Y3Ag3Hg2 [P-62m]; DFT (LDA); unit cell volume (8 atoms) 177.0 Å³
Hf2V2C3 [C2/m]; DFT-r2SCAN; unit cell volume (Z = 2) 169.0 Å³
AlBP2 [P-4m2]; DFT-r2SCAN; unit cell volume (Z = 1) 63.62 Å³; volume per atom 15.91 Å³
ThCoIn5 [P4/mmm]; DFT-PBE; unit-cell volume (7 atoms) 165.9 Å³; volume per atom 23.70 Å³
TiSiCSn [P3m1]; DFT-PBE; volume of the unit cell (Z = 1) 71.91 Å³
Y2AgSn [Amm2]; DFT-r2SCAN; cell volume V (Z = 2) 212.8 Å³; volume per atom 26.60 Å³
NbVO4 [I-4]; r²SCAN+rVV10; volume of the unit cell 527.0 Å³; number of formula units Z 8
Mn3Pd5Ni6As7 [P-6]; DFT-PBE; unit cell volume (Z = 1) 295.5 Å³
In2AlSb3 [I-4m2]; DFT-PBE; unit cell volume (12 atoms) 411.3 Å³
Sc3InN4 [Cmmm]; HSE03; volume of the conventional unit cell 186.9 Å³; number of formula units Z 2
KInP2S7 [C2]; DFT-PBEsol; volume of the conventional unit cell 545.9 Å³; number of formula units Z 2
AlMo [Cmmm]; DFT-PBE; volume of the conventional unit cell 61.34 Å³; number of atoms in the cell 4